Computed values

CH6N3O4Re in P-1 by r2SCAN+D3(BJ) → unit cell volume 297.2 Å³, number of formula units Z 2
BaPtIrGa2 in #119 by PBEsol → unit cell volume (Z = 2) 203.7 Å³, volume per atom 20.37 Å³
TiNbSi in P-62m by r2SCAN → unit cell volume (9 atoms) 142.6 Å³
TiSiO4 in #150 by MACE-MPA-0 (machine-learned potential) → unit cell volume (12 atoms) 228.4 Å³
BaCaSn in #129 by r2SCAN → unit cell volume (Z = 2) 233.9 Å³
Sc3NO3 in R-3m by PBEsol → unit cell volume (hexagonal axes) 515.8 Å³, number of atoms in the cell 42, volume per atom 12.28 Å³
Ge8Bi2AsP3 in #6 by r2SCAN → unit cell volume 291.6 Å³, number of formula units Z 1
V4AuAlB2 in #187 by HSE06 → unit cell volume 99.46 Å³, number of atoms in the cell 8
C16H16N6O12 in #2 by r2SCAN+rVV10 → unit cell volume 482.5 Å³, number of formula units Z 1
Hg2SSe in #156 by PET-MAD-S 1.6 (machine-learned potential) → unit cell volume (4 atoms) 111.8 Å³
Ag3NiAl4 in #146 by PBE → unit cell volume (hexagonal axes) 377.2 Å³, number of atoms in the cell 24
Pb2SiGe3 in #156 by PBEsol → unit cell volume 326.7 Å³, number of atoms in the cell 12
ZrTiPd in #107 by r2SCAN → unit cell volume 108.1 Å³, number of atoms in the cell 6
LaYCN2O2 in #156 by vdW-DF3-opt1 → unit cell volume 105.7 Å³, number of formula units Z 1
PtPdGe2 in #31 by PET-OMat-S (machine-learned potential) → unit cell volume 134.1 Å³, number of atoms in the cell 8, volume per atom 16.77 Å³
Ag2RbPS4 in #121 by PET-OMat-S (machine-learned potential) → unit cell volume (16 atoms) 384.0 Å³
LiPtInGa in #216 by PET-OMAD-S (machine-learned potential) → unit cell volume (Z = 4) 252.2 Å³, volume per atom 15.76 Å³
PdAu2Pb2 in R-3m by r2SCAN → unit cell volume (hexagonal axes) 339.9 Å³, number of formula units Z 3
CdZnO2 in #8 by CHGNet 0.3.0 (machine-learned potential) → unit cell volume 350.3 Å³, number of atoms in the cell 24
monoclinic YO(OH) by r2SCAN → unit cell volume (Z = 2) 88.32 Å³
ScCuAlSn in #47 by HSE06 → unit cell volume (Z = 1) 72.02 Å³, volume per atom 18.01 Å³
NiTa2S6 in P42/mnm by PBEsol → unit cell volume 331.4 Å³, number of formula units Z 2
BaSrTi2O6 in #225 by rigid-ion Morse (force field) → unit cell volume (40 atoms) 498.5 Å³
MnAg2Au6 in C2/m by r2SCAN → unit cell volume (Z = 2) 310.0 Å³